First-principles data

- GaMgON in Pca21, no. 29: r2SCAN √⟨u²⟩ per Cartesian component for Mg at 298 K 0.073 Å, √⟨u²⟩ per Cartesian component for Ga at 298 K 0.062 Å, √⟨u²⟩ per Cartesian component for O at 298 K 0.073 Å, √⟨u²⟩ per Cartesian component for N at 298 K 0.068 Å
- TaLiF6 in R-3, no. 148: r2SCAN electron DOS mass mde 34 m_0, effective density of states in the conduction band at 300 K 4.9e+21 cm⁻³, splitting between the lowest and second-lowest conduction bands 0.00 eV, hole mass 14 m_0, hole density-of-states effective mass 28 m_0, NV (300 K) 3.8e+21 cm⁻³
- AgNa2F4 in P21/c, no. 14: r2SCAN bulk/shear modulus ratio 2.68, speed of sound (longitudinal) 4.12 km s⁻¹, transverse speed of sound 2.06 km s⁻¹, average elastic wave velocity vm 2.31 km s⁻¹, Debye characteristic temperature 288 K, minimum lattice thermal conductivity 0.81 W/(m K)
- Ti3CNS in P-3m1, no. 164: HSE06 theoretical band gap 0.00 eV
- a-Al25O62.5Si12.5, Cu_i, mean over sites: HSE06 (remark: this method missed its lab check; a learned potential made the glass; HSE06 spreads holes too much in silica; only 1 of 6 sites gave a value) vertical charge transition level above the VBM, charge +1 to 0 5.99 eV, vertical charge transition level below the CBM, charge +1 to 0 -0.09 eV
- In4AgPt in P4/mmm, no. 123: r2SCAN N(EF) 0.33 per eV per atom
- BaIrO2 in Cmcm, (221) surface: r2SCAN E_vac − EF 3.15 eV
- Nb3CuO8 in P21/c, no. 14: HSE06 + SOC Seebeck coefficient S (undoped, DOS scattering, 900 K) -646 μV/K